First-principles data

With PBEsol, we obtain for tetragonal intermetallic Mn₃Co₃Pt₂ (P-4m2, tetragonal) (remark: another spin order may be lower) a total spin moment per formula unit of 14.18 μB. Calculations on cubic nickel beryllium silicide (Ni₂BeSi) (Fm-3m, cubic) with r²SCAN yield a total spin moment per formula unit of 0.00 μB. With r²SCAN, we obtain for trigonal intermetallic Pt₃Co₃Ni₄ (P3m1, trigonal) (remark: another spin order may be lower) a total spin moment per formula unit of 9.37 μB. With r²SCAN, we obtain for tetragonal titanium chromium nitride (Ti₄CrN₄) (I4/m, tetragonal) (remark: another spin order may be lower) a total spin moment per formula unit of 1.27 μB. Calculations on orthorhombic calcium iron oxide (CaFe₂O₄) (Cmcm, orthorhombic) with r2SCAN+U yield a total spin moment per formula unit of 0.00 μB. With HSE06, we obtain for rhombohedral intermetallic Pt₃Mn₄ (R3, rhombohedral) (remark: not the ground state) a total spin moment per formula unit of 18.13 μB. Calculations on triclinic AlLiSi₃O₈ (P-1, triclinic) with r²SCAN yield a total spin moment per formula unit of 0.00 μB. With optB86b-vdW, we obtain for InGeBr3 (R-3) a total spin moment per formula unit of 0.00 μB. Calculations on monoclinic BaNaBO₃ (C2/m, monoclinic) with r²SCAN yield a total spin moment per formula unit of 0.00 μB. With LDA+SOC, we obtain for cubic intermetallic V₆ZnAu (Pm-3, cubic) (remark: another spin order may be lower) a total spin moment per formula unit of 1.22 μB. Calculations on hexagonal beryllium tungsten nitride (BeWN₂) (P6₃mc, hexagonal) with HSE06 yield a total spin moment per formula unit of 0.00 μB. Calculations on orthorhombic chromium titanium bromide (CrTiBr₅) (Immm, orthorhombic) with r²SCAN (remark: another spin order may be lower) yield a total spin moment per formula unit of 5.00 μB. Calculations on monoclinic SnCdCu₂TeSe₃ (Cm, monoclinic) with HSE06 yield a total spin moment per formula unit of 0.00 μB. With WC, we obtain for Mn4Ni3Pd (Im-3m) a total spin moment per formula unit of 0.00 μB. Calculations on monoclinic VO₂(OH)·H₂O (Pc, monoclinic) with r2SCAN+D4 yield a total spin moment per formula unit of 0.00 μB. With PBEsol, we obtain for L10 NiFe (P4/mmm, tetragonal) a total spin moment per formula unit of 3.20 μB.